HSE06 predicts that orthorhombic KGaSb₄ in Pnma has a volume of the conventional unit cell of 802.6 Å³, a number of atoms in the cell of 24 and a volume per atom of 33.44 Å³. r2SCAN gives orthorhombic ordered AlAs₀.₈Sb₀.₂ in Imm2 a volume of the conventional unit cell of 481.8 Å³ and a number of atoms in the cell of 20. PET-OMAD-S (machine-learned potential) gives tetragonal Al₂ZnGeN₄ in I4̄ a volume of the conventional unit cell of 173.9 Å³, a number of formula units Z of 2 and a volume per atom of 10.87 Å³. PBEsol predicts that tetragonal Sc₂Pd₃Al₃ in P4̄m2 has a volume of the conventional unit cell of 129.0 Å³ and a number of atoms in the cell of 8. HSE06 gives rhombohedral Al₂B₅N₆P in R3m a volume of the conventional unit cell (hexagonal axes, Z = 3) of 333.0 Å³ and a volume per atom of 7.928 Å³. PBE gives orthorhombic TaNbAsP in Imm2 a volume of the conventional unit cell (8 atoms) of 134.4 Å³ and a volume per atom of 16.81 Å³. PET-MAD-S 1.6 (machine-learned potential) predicts that monoclinic Ba₃Ag₂Sb₄ in C2/m has a volume of the conventional unit cell (18 atoms) of 600.6 Å³. r2SCAN predicts that Rb7CaLu6F27 in Imm2 has a volume of the conventional unit cell (82 atoms) of 1636 Å³. r2SCAN gives trigonal Fe₇GaAl₄ in P3̄m1 a volume of the conventional unit cell of 151.0 Å³ and a number of formula units Z of 1. LAK gives body-centered cubic tantalum metal a volume of the conventional unit cell of 38.01 Å³, a number of atoms in the cell of 2 and a volume per atom of 19.01 Å³. PBEsol gives TaNbV2O10 in Pm (remark: doubtful: it relaxed to a cell whose proportions differ from the given one's by over 8%) a volume of the conventional unit cell (14 atoms) of 218.3 Å³. HSE06 predicts that Cs2InBiCl6 in Fm-3m has a volume of the conventional unit cell (40 atoms) of 1494 Å³. PET-MAD-S 1.6 (machine-learned potential) gives orthorhombic CuGaSSe in Pmm2 a volume of the conventional unit cell (Z = 1) of 80.68 Å³. r2SCAN+D3(BJ) predicts that SBr in Aea2 (remark: doubtful: it relaxed to a cell whose proportions differ from the given one's by over 8%) has a volume of the conventional unit cell of 467.9 Å³, a number of atoms in the cell of 16 and a volume per atom of 29.24 Å³. r2SCANh gives B2 ScIr in Pm3̄m a volume of the conventional unit cell of 32.94 Å³ and a number of atoms in the cell of 2. LDA predicts that hexagonal La₅Pb₃ in P6₃/mcm has a volume of the conventional unit cell of 521.6 Å³ and a number of formula units Z of 2.